Rb3AsTeS3 in Pnma, #62, start: r²SCAN | derived from DFT (r2SCAN) | starting DFT (r2SCAN) gap for G0W0 2.07 eV
SnIrTe in P21/c, #14 | derived from DFT (r2SCAN) | starting DFT (r2SCAN) gap for G0W0 0.65 eV